With PET-OMat-S (machine-learned potential), we obtain for WMoO6 (space group Pmm2) a cell volume of 114.6 Å³ and a number of formula units Z of 1.

Calculations on Ba2Ni3 (space group P-3m1) with HISS yield a cell volume of 139.0 Å³, a number of atoms in the cell of 5 and a volume per atom of 27.80 Å³.

Calculations on LaRhP (space group P-6m2) with rev-vdW-DF2 yield a cell volume of 61.44 Å³, a number of formula units Z of 1 and a volume per atom of 20.48 Å³.

With r²SCAN+U, we obtain for norbergite-type Fe3BO6 a cell volume of 384.8 Å³ and a number of atoms in the cell of 40.

Calculations on Sb3AsS2Se4 (space group Cm) with DFT (LDA) yield a cell volume (20 atoms) of 474.6 Å³.

Calculations on Rb2BrCl (space group R-3m) with r²SCAN+rVV10 yield a cell volume (hexagonal axes) of 450.2 Å³ and a number of formula units Z of 3.

With DFT (PBE), we obtain for RhZnGa (space group Fdd2) a cell volume of 343.0 Å³ and a number of formula units Z of 8.

With DFT (r2SCAN), we obtain for Ba4Bi2Cd2O10(O2) (space group Cm) a cell volume of 656.8 Å³ and a number of formula units Z of 2.

Calculations on Nd2Ir2O7 (space group Imm2) with DFT (r2SCAN) yield a cell volume of 559.7 Å³ and a number of atoms in the cell of 44.

Calculations on CO2 (space group P6222) with DFT (PBEsol) yield a cell volume (Z = 3) of 72.85 Å³.

With DFT (r2SCAN), we obtain for NaBaBiHfO6 (space group F-43m) a cell volume (40 atoms) of 570.4 Å³.

Calculations on CsYbSe2 (space group P63/mmc) with PET-OMat-S (machine-learned potential) yield a cell volume of 255.5 Å³, a number of atoms in the cell of 8 and a volume per atom of 31.93 Å³.

Calculations on YNi2Ge2 (space group I4/mmm) with DFT (PBE) yield a cell volume (Z = 2) of 162.8 Å³.

With DFT (PBE), we obtain for GaBP2 (space group P-4m2) a cell volume (Z = 1) of 63.62 Å³ and a volume per atom of 15.90 Å³.

With MACE-MPA-0+D3(BJ) (machine-learned potential), we obtain for HfSnO4 (space group Cmmm) a cell volume of 150.1 Å³ and a number of atoms in the cell of 12.

With DFT (r2SCAN), we obtain for Y2InGe2 (space group P4/mbm) a cell volume of 228.1 Å³ and a number of atoms in the cell of 10.